Calculated properties

With PBE, we obtain for ordered Na0.5Li0.5TaO3 (Fm-3m, cubic) a unit cell volume (40 atoms) of 499.1 Å³.
Calculations on ZnGaAlSeTe3 (P1, triclinic) with HSE12 yield a unit cell volume (7 atoms) of 204.8 Å³.
Calculations on InGa3NAs3 (Cm, monoclinic) with HSE06 yield a unit cell volume of 334.0 Å³ and a number of atoms in the cell of 16.
With PET-MAD-S 1.6 (machine-learned potential), we obtain for PbGe2 (I4_1/amd, tetragonal) a unit cell volume (Z = 4) of 348.0 Å³.